Q: What does DFT (r2SCAN) give for L12 YPt3 (Pm-3m, #221)?
A: The R(450 nm) is 69 %, the R(550 nm) is 59 %, the R(633 nm) is 50 % and the R(650 nm) is 48 %.

Q: What does DFT (r2SCAN) give for SrMgSn3 (I-4m2, #119)?
A: The R(450 nm) is 63 %, the R(550 nm) is 60 %, the R(633 nm) is 53 % and the R(650 nm) is 53 %.

Task: estimate the DFT (r2SCAN) result for ordered Hf0.5Zr0.5Cu3 (R-3, #148).
Answer: R(450 nm) 50 %, R(550 nm) 53 %, R(633 nm) 53 % and R(650 nm) 53 %

Q: What does DFT (r2SCAN) give for RhAgZn6 (Pmm2, #25)?
A: The R(450 nm) is 51 %, the R(550 nm) is 56 %, the R(633 nm) is 62 % and the R(650 nm) is 63 %.